{"compound": "orthorhombic ZnAsP", "space_group": "No. 24", "method": "r²SCAN", "volume of the conventional unit cell [Å³]": 239.5, "number of formula units Z": 4}
{"compound": "orthorhombic lanthanum yttrium aluminum oxide (LaYAl2O6)", "space_group": "No. 44", "method": "PBEsol", "volume of the conventional unit cell [Å³]": 209.4, "number of atoms in the cell": 20, "volume per atom [Å³]": 10.47}
{"compound": "Ti4AuIn3", "space_group": "P4/mmm", "method": "vdW-DF2", "volume of the conventional unit cell [Å³]": 160.3, "number of atoms in the cell": 8}
{"compound": "cubic titanium chromium nitride (Ti3CrN4)", "space_group": "No. 221", "method": "PBEsol", "volume of the conventional unit cell [Å³]": 72.73, "number of formula units Z": 1}
{"compound": "tetragonal intermetallic Nb5W3", "space_group": "No. 123", "method": "LDA", "volume of the conventional unit cell [Å³]": 132.4, "number of formula units Z": 1}
{"compound": "orthorhombic strontium niobium nitride (Sr3NbN3)", "space_group": "No. 63", "method": "PBEsol", "volume of the conventional unit cell (28 atoms) [Å³]": 549.7, "volume per atom [Å³]": 19.63}
{"compound": "rhombohedral intermetallic SrLa", "space_group": "No. 166", "method": "AM05", "volume of the conventional unit cell (hexagonal axes, 6 atoms) [Å³]": 252.5}
{"compound": "rhombohedral Na3FeSc2Ir2O9", "space_group": "No. 160", "method": "r²SCAN", "volume of the conventional unit cell (hexagonal axes, Z = 3) [Å³]": 575.8, "volume per atom [Å³]": 11.29}
{"compound": "orthorhombic Al2PSb", "space_group": "No. 26", "method": "PBEsol", "volume of the conventional unit cell [Å³]": 195.4, "number of formula units Z": 2}
{"compound": "orthorhombic thallium calcium vanadium fluoride (TlCaVF6)", "space_group": "No. 74", "method": "r2SCAN+U", "volume of the conventional unit cell (36 atoms) [Å³]": 561.2}
{"compound": "monoclinic rhodium germanide (Rh5Ge)", "space_group": "No. 12", "method": "MACE-MPA-0 (machine-learned potential)", "volume of the conventional unit cell [Å³]": 169.2, "number of atoms in the cell": 12, "volume per atom [Å³]": 14.10}
{"compound": "tetragonal barium thorium oxide (BaThO3)", "space_group": "No. 140", "method": "r²SCAN", "volume of the conventional unit cell (Z = 4) [Å³]": 367.6}